BaO₃ [Aea2]; PBEsol; cell volume (Z = 4): 261.4 Å³
Ag₃Cu [Pmm2]; HSE06; cell volume (4 atoms): 65.85 Å³
CsEuMgF₆ [Imma]; r2SCAN+rVV10; cell volume: 581.4 Å³; number of atoms in the cell: 36
Y3AlSe6 [Cmc21]; r²SCAN; cell volume (Z = 4): 1046 Å³
rhombohedral KNbO₃; LDA; cell volume (hexagonal axes, Z = 3): 186.4 Å³
LuSBr [Pmmn]; HSE06; cell volume (6 atoms): 194.9 Å³; volume per atom: 32.48 Å³
SrNiMnGe₂ [I4̄m2]; GAM (remark: doubtful); cell volume (Z = 2): 195.9 Å³; volume per atom: 19.59 Å³
ZrTiPd [I4mm]; EAM (force field) (remark: doubtful: it relaxed to a cell whose proportions differ from the given one's by over 8%); cell volume: 113.1 Å³; number of atoms in the cell: 6
K2ZnSi2O6 [C2221]; r²SCAN; cell volume (Z = 4): 627.0 Å³
Hf2AuC [R-3m]; r²SCAN; cell volume (hexagonal axes): 197.0 Å³; number of formula units Z: 3; volume per atom: 16.42 Å³
SrCaMnTe3 [Cmcm]; r2SCAN+rVV10; cell volume (24 atoms): 763.4 Å³
BaSrLaRuO₆ [R3]; SevenNet-l3i5+D3(BJ) (machine-learned potential); cell volume (hexagonal axes): 461.4 Å³; number of formula units Z: 3; volume per atom: 15.38 Å³
In₂GaPSb₂ [I4̄m2]; PBEsol; cell volume: 352.3 Å³; number of atoms in the cell: 12; volume per atom: 29.36 Å³
Ba₂Ta₁₅O₃₂ [R3̄]; r²SCAN; cell volume (hexagonal axes, 147 atoms): 1876 Å³
AsI₃ [P1̄]; r2SCAN+D4; cell volume (Z = 4): 627.0 Å³; volume per atom: 39.19 Å³
WPtAg [P4/nmm]; PBEsol; cell volume: 94.08 Å³; number of formula units Z: 2; volume per atom: 15.68 Å³